Compound; Symmetry; Case; Functional; Remark; Result
amorphous (HfO2)0.7(BaO)0.18(TiO2)0.12; -; -; r²SCAN+rVV10; a learned potential made the glass; density 7.84 g/cm³
Pu3MgK4O12; Im-3m; -; DFT-r2SCAN; -; mean electron mass 3.30 electron masses
AlGa2Ti5; I4/mmm; -; DFT-r2SCAN; -; "electrons per atom (filled shells, Ti 3d) 2.9; band centre from the Fermi level (filled shells, Ti 3d) -1.28 eV; electrons per atom (filled shells, Ga 4s) 1.1; band centre from the Fermi level (filled shells, Ga 4s) -6.89 eV; electrons per atom (filled shells, Ga 4p) 2.4; band centre from the Fermi level (filled shells, Ga 4p) -3.19 eV"
BaLiF4; P-1; -; DFT-r2SCAN; -; mean electron mass 21.00 electron masses
R-3m RbSmSe2(10-14) on R-3m RbTmS2(10-11); -; -; r²SCAN+rVV10; -; "work of separation 0.32 J/m²; shortest distance across 3.02 Å; interface dipole 0.74 eV"
ordered Ge0.75Si0.25; P-4m2; -; DFT-r2SCAN; -; bulk modulus 78 GPa
La2MgSn2; P4/mbm; -; DFT-r2SCAN; -; "shear modulus 37.5 GPa; Young's modulus 91.9 GPa; Poisson ratio 0.23; density 5.90 g/cm³; hydrostatic bulk modulus 55.2 GPa; universal anisotropy index 0.80"
LuBiO4; P2/c; -; DFT-r2SCAN; -; energy of formation -2.18 eV per atom
InNbHf2; P4/mmm; -; DFT-r2SCAN; -; bulk modulus 115 GPa
NbHf4C5; I4/m; -; DFT-r2SCAN; -; "field gradient Vzz (Hf) 2.33 ×10²¹ V/m²; field gradient's asymmetry (Hf) 0.19; quadrupole coupling size (Hf) 190 MHz; highest NQR line (Hf) 40.6 MHz; field gradient Vzz (Nb) 2.90 ×10²¹ V/m²; field gradient's asymmetry (Nb) 0.00"
ordered LiBa0.5Ca0.5P; P-3m1; -; optB88-vdW; -; lowest optical phonon at the zone centre (negative if imaginary) 85.52 cm⁻¹
Pt6SiGe3; C2/m; -0.8% uniaxial strain along [100]; DFT-r2SCAN; -; volume 15.8 Å³ per atom